Computed values

r2SCAN+rVV10 run on cadmium indium selenide (CdIn2Se4) [P2/m] finished: net magnetic moment = 0.00 μB/formula unit
r2SCAN run on NaEuAsS4 [Ama2] finished: net magnetic moment = 0.00 μB/formula unit